1. NiV2O6·4H2O (C2/c, monoclinic): r2SCAN+U mean atoms-in-molecules (AIM) charge on Ni 1.44 e, mean atoms-in-molecules (AIM) charge on V 2.31 e, mean atoms-in-molecules (AIM) charge on O -1.11 e, mean atoms-in-molecules (AIM) charge on H 0.63 e
2. K3Ce3HfSe8 (R-3m, rhombohedral): r2SCAN+rVV10 mean atoms-in-molecules (AIM) charge on K 0.81 e, mean atoms-in-molecules (AIM) charge on Ce 1.81 e, mean atoms-in-molecules (AIM) charge on Hf 2.14 e, mean atoms-in-molecules (AIM) charge on Se -1.25 e